DFT (PBEsol) predicts that cubic MgPb3Se4 in Pm-3m, cubic has a volume of the unit cell of 214.1 Å³, a number of formula units Z of 1 and a volume per atom of 26.77 Å³.
DFT (r2SCAN) gives tetragonal Ce2CoRuSi2 in P-4m2, tetragonal a unit cell volume of 115.5 Å³ and a number of atoms in the cell of 6.